First-principles data

Q: What does r2SCAN+rVV10 shifted to the HSE06 gap give for rhombohedral RbNaSn₂Br₆ in R3?
A: The refractive index at 589 nm (across c) is 2.32 and the refractive index at 589 nm (along c) is 2.34.

Q: What does r2SCAN shifted to the HSE06 gap give for rhombohedral LaY₃Al₄O₁₂ in R32?
A: The refractive index at 589 nm (across c) is 1.98 and the refractive index at 589 nm (along c) is 1.94.

Task: estimate the r2SCAN shifted to the HSE06 gap result for monoclinic Cs₃HSe₂O₈ in C2/c.
Answer: refractive index at 589 nm (perpendicular to the bc plane) 1.61, refractive index at 589 nm (along c) 1.64 and refractive index at 589 nm (along b) 1.65

Q: What does r2SCAN+rVV10 shifted to the HSE06 gap give for CePtBr6 in C2/m?
A: The refractive index at 589 nm (along b) is 2.26, the refractive index at 589 nm (at 16° from a) is 2.52 and the refractive index at 589 nm (at 27° from c) is 3.19.

Q: What does r2SCAN+rVV10 shifted to the HSE06 gap give for orthorhombic BeC₄O₄·4H₂O in Cmcm?
A: The refractive index at 589 nm (along a) is 1.76, the refractive index at 589 nm (along b) is 1.43 and the refractive index at 589 nm (along c) is 1.57.

Task: estimate the r2SCAN shifted to the HSE06 gap result for ScCm2TaO7 in Imma.
Answer: refractive index at 589 nm (along a) 2.17, refractive index at 589 nm (along b) 2.12 and refractive index at 589 nm (along c) 2.15

Q: What does r2SCAN shifted to the HSE06 gap give for monoclinic BiInO₄ in P2/c?
A: The refractive index at 589 nm (at 37° from a) is 2.27, the refractive index at 589 nm (along b) is 2.54 and the refractive index at 589 nm (at 39° from c) is 2.54.

Q: What does r2SCAN shifted to the HSE06 gap give for monoclinic SrOsO₃ in C2/m?
A: The refractive index at 589 nm (at 4° from b) is 2.33, the refractive index at 589 nm (at 31° from a) is 2.63 and the refractive index at 589 nm (at 44° from c) is 3.03.

As measured, ZrS2 (P-3m1) has a refractive index of 3.14 (in the basal plane) and a refractive index of 1.74 (along c).
Task: estimate the r2SCAN+rVV10 shifted to the HSE06 gap result for ZrS2 in R-3m.
Answer: refractive index at 589 nm (across c) 3.45 and refractive index at 589 nm (along c) 2.87

Q: What does r2SCAN+rVV10 shifted to the HSE06 gap give for Al2SbSe4 in P4/nnc?
A: The refractive index at 589 nm (across c) is 3.28 and the refractive index at 589 nm (along c) is 2.81.

Q: What does r2SCAN+U+rVV10 shifted to the HSE06 gap give for monoclinic MnICl in P2₁/m?
A: The refractive index at 589 nm (perpendicular to the ab plane) is 2.03, the refractive index at 589 nm (along a) is 2.04 and the refractive index at 589 nm (along b) is 2.08.

Task: estimate the r2SCAN shifted to the HSE06 gap result for rhombohedral MgGa₂TiO₆ in R3.
Answer: refractive index at 589 nm (across c) 2.07 and refractive index at 589 nm (along c) 2.01

Task: estimate the r2SCAN+rVV10 shifted to the HSE06 gap result for triclinic C₁₅H₁₄BrNO₄ in P1.
Answer: refractive index at 589 nm (at 53° from c) 1.62, refractive index at 589 nm (at 28° from b) 1.77 and refractive index at 589 nm (at 23° from a) 1.81

Task: estimate the r2SCAN shifted to the HSE06 gap + spin-orbit coupling result for NaAgPb2Br6 in R3.
Answer: refractive index at 589 nm (across c) 2.28 and refractive index at 589 nm (along c) 2.24

Q: What does r2SCAN+rVV10 shifted to the HSE06 gap give for monoclinic MnIn₂Zr₂Se₆ in C2/m?
A: The refractive index at 589 nm (nearly perpendicular to the ab plane) is 3.29, the refractive index at 589 nm (at 6° from b) is 3.43 and the refractive index at 589 nm (at 6° from a) is 3.65.

Q: What does r2SCAN+rVV10 shifted to the HSE06 gap give for monoclinic BaSb₂F₈ in C2/m?
A: The refractive index at 589 nm (at 15° from c) is 1.65, the refractive index at 589 nm (at 25° from a) is 1.73 and the refractive index at 589 nm (along b) is 1.74.